DFT results

## ordered Mg0.5Zn0.5S [R3m], electrons as charge carriers
r²SCAN with spin–orbit coupling results
maximum PF/τ at 300 K: 2.0 ×10¹⁰ W/(m K² s)
maximum PF/τ at 600 K: 5.4 ×10¹⁰ W/(m K² s)
maximum PF/τ at 900 K: 9.6 ×10¹⁰ W/(m K² s)

## ordered Ba0.5Ca0.5RhN [P-4m2]
r2SCAN meta-GGA results
unscreened plasma energy of the conduction electrons: 4.91 eV
smallest eigenvalue of the unscreened plasma frequency tensor: 1.69 eV
Q_LSP (−ε′/ε″) at 633 nm: 0.36
solar absorptance αs (opaque): 44 %
mean interband ε″ (800–2500 nm): 16

## Y3Mg3CuAg2 [P-62m]
r2SCAN meta-GGA results
shear modulus G: 22.2 GPa
elastic modulus (E): 59.5 GPa
lateral contraction ratio ν: 0.34
ρ: 5.01 g/cm^3
bulk modulus: 62.4 GPa
AU: 1.4

## ZrNb2Se4Te2 [P3m1]
r²SCAN+D3(BJ) results
ρ: 6.378 g/cm^3
mean nearest-neighbor separation: 2.674 Å
a-axis length: 3.633 Å
lattice parameter c: 19.31 Å
⟨dNN⟩ (Nb site, 6-fold coordination): 2.667 Å

## Rb3MgH5 [I4/mcm], p-type carriers
HSE06 with spin–orbit coupling results
Seebeck coefficient α for a doping density of 1e+18/cm³ at 600 K: 618 μV K⁻¹
Seebeck coefficient α for a doping density of 1e+19/cm³ at 600 K: 420 μV K⁻¹
Seebeck coefficient α for a doping density of 1e+20/cm³ at 600 K: 230 μV K⁻¹
Seebeck coefficient α for a doping density of 1e+21/cm³ at 600 K: 78 μV K⁻¹

## CaLaRhGe2 [C2/m]
r2SCAN meta-GGA results
average volume per atom: 23.4 Å3/atom

## ordered CoRuGe0.5Si0.5 [P4mm]
HISS results
remark: doubtful: the cell isn't fully relaxed
electronic density of states near the Fermi level (within about 0.2 eV): 0.262 states/eV per atom
spin polarisation near the Fermi level: -8.78 %
largest atomic spin magnetic moment: 2.651 μ_B

## K3Ba2NpO6 [C2/m]
r2SCAN meta-GGA results
distance to the convex hull: 0.0 meV/atom
cohesion energy: 4.93 eV atom⁻¹
ρ: 5.22 g/cm^3
energy of formation including the spin-orbit interaction: -2.611 eV atom⁻¹